First-principles data

Task: estimate the PBEsol, harmonic, at constant volume result for LuBe5 (P6/mmm) (element: Lu).
Answer: isochoric heat capacity at T = 298 K from harmonic lattice dynamics (DFT-PBEsol) 106.8 J/(mol K)

Q: What does PBEsol, harmonic, at constant volume give for Ra₂PdZrO₆ (Fm3̄m, #225)?
A: The isochoric heat capacity at T = 298 K from harmonic lattice dynamics (DFT-PBEsol) is 205 J/(mol K).

Task: estimate the PBEsol, harmonic, at constant volume result for CaAl₂Ge₂ (P3̄m1, #164) (element: Ge).
Answer: isochoric heat capacity at T = 298 K from harmonic lattice dynamics (DFT-PBEsol) 114.5 J/(mol K)

Q: What does PBEsol, harmonic, at constant volume give for RbBiHf₂O₆ (R3, #146)?
A: The isochoric heat capacity at T = 298 K from harmonic lattice dynamics (DFT-PBEsol) is 207 J/(mol K).

Q: What does PBEsol, harmonic, at constant volume give for CaHfO₃ (R3c, #161)?
A: The isochoric heat capacity at T = 298 K from harmonic lattice dynamics (DFT-PBEsol) is 100.0 J/(mol K).

Task: estimate the PBEsol, harmonic, at constant volume result for LiCa₂Pt₂ (Immm, #71).
Answer: isochoric heat capacity at T = 298 K from harmonic lattice dynamics (DFT-PBEsol) 115.5 J/(mol K)

Measurements on SiS2 (Ibam) find a heat capacity of 77.5 J/(mol K) (298 K).
Q: What does PBEsol, harmonic, at constant volume give for HP1-SiS2 (P21/c)?
A: The isochoric heat capacity at T = 298 K from harmonic lattice dynamics (DFT-PBEsol) is 61.2 J/(mol K).

Task: estimate the PBEsol, harmonic, at constant volume result for NaFe₂Al₆Si₃ (P6/mmm, #191) (element: Si).
Answer: isochoric heat capacity at T = 298 K from harmonic lattice dynamics (DFT-PBEsol) 262 J/(mol K)

Task: estimate the PBEsol, harmonic, at constant volume result for GdMnOsH₆ (F4̄3m, #216) (element: H).
Answer: isochoric heat capacity at T = 298 K from harmonic lattice dynamics (DFT-PBEsol) 125.1 J/(mol K)

Task: estimate the PBEsol, harmonic, at constant volume result for Sm₂CuCoO₆ (R3̄, #148).
Answer: isochoric heat capacity at T = 298 K from harmonic lattice dynamics (DFT-PBEsol) 202 J/(mol K)

Task: estimate the PBEsol, harmonic, at constant volume result for Li₂SiTeO₆ (C2, #5).
Answer: isochoric heat capacity at T = 298 K from harmonic lattice dynamics (DFT-PBEsol) 169 J/(mol K)

Task: estimate the PBEsol, harmonic, at constant volume result for BaIn₂O₄ (Fd3̄m, #227).
Answer: isochoric heat capacity at T = 298 K from harmonic lattice dynamics (DFT-PBEsol) 147.7 J/(mol K)